Calculated properties

crystal  space group  theory  result
potassium trihydrogen selenite  Pbcn, No. 60  vdW-DF2  cell volume V 675.8 Å³; number of formula units Z 4
As₂Ni₂Ti  P-3m1, No. 164  PET-OMat-S (machine-learned potential)  volume of the conventional unit cell (Z = 1) 76.13 Å³; volume per atom 15.23 Å³
CuP₂Zr  P4/nmm, No. 129  PBEsol  unit-cell volume (8 atoms) 117.2 Å³; volume per atom 14.65 Å³
NiIn2F8  P21/c  PBE+U  volume of the conventional unit cell 301.2 Å³; number of formula units Z 2
In₂Mg₈Ru  Immm, No. 71  r2SCAN  conventional cell volume 465.5 Å³; number of atoms in the cell 22
A15 niobium-germanium  -  HSE06  cell volume 134.9 Å³; number of formula units Z 2; volume per atom 16.87 Å³
NaP  P212121  r2SCAN  unit-cell volume 337.3 Å³; number of atoms in the cell 16; volume per atom 21.08 Å³
As₂BaHgMg  P3m1, No. 156  r²SCAN+rVV10  unit cell volume 134.6 Å³; number of atoms in the cell 5; volume per atom 26.91 Å³
AuCe₄Pt₃  Pmm2, No. 25  PET-OMat-S (machine-learned potential)  conventional cell volume (8 atoms) 193.6 Å³
ZrNiSi  Pnma  r2SCAN  cell volume V (12 atoms) 178.2 Å³
GeLi₂S₂Se₂Sr  Fmm2, No. 42  HSE06  unit cell volume 721.8 Å³; number of formula units Z 4
AlCuLaSi₂  I-4m2, No. 119  r2SCAN  unit cell volume (Z = 2) 181.4 Å³
F₇K₃Si  P4/mbm, No. 127  r²SCAN+rVV10  unit cell volume (22 atoms) 312.2 Å³; volume per atom 14.19 Å³
Cs₃Li₂P₂Rb  Pm, No. 6  PBEsol  unit cell volume (8 atoms) 263.7 Å³; volume per atom 32.96 Å³
BiCsGeS₄  P2₁/c, No. 14  vdW-DF2  volume of the conventional unit cell 900.5 Å³; number of atoms in the cell 28; volume per atom 32.16 Å³
MnP-type rhodium silicide  -  r2SCAN  cell volume V (Z = 4) 109.4 Å³; volume per atom 13.68 Å³